* CaZn<sub>2</sub>N<sub>2</sub> (P-3m1): LDA E<sub>form</sub> -0.67 eV/atom